Simulation summary

formula, space group, functional, result
Cu2GaBSe4, "I-4, No. 82", HSE06+D3, unit cell volume 299.2 Å³; number of atoms in the cell 16
Ag2Ge2Si2As5P, "P1, No. 1", HSE, volume of the unit cell 270.3 Å³; number of formula units Z 1
elpasolite Rb2NaGdF6, -, r²SCAN, unit cell volume 706.4 Å³; number of atoms in the cell 40
NiTa2Te5, Cmcm, r2SCAN+rVV10, cell volume 860.2 Å³; number of atoms in the cell 32
RbVB2O6, "Pmn21, No. 31", r²SCAN, cell volume 266.6 Å³; number of formula units Z 2
K2HgSn, "Cmcm, No. 63", r²SCAN, unit cell volume (Z = 4) 601.9 Å³
BeC4O4, I-4, r²SCAN, unit cell volume 191.5 Å³; number of formula units Z 2
K2Sn4Se5S3, "P1, No. 1", GGA-PBEsol, unit cell volume 431.8 Å³; number of formula units Z 1; volume per atom 30.84 Å³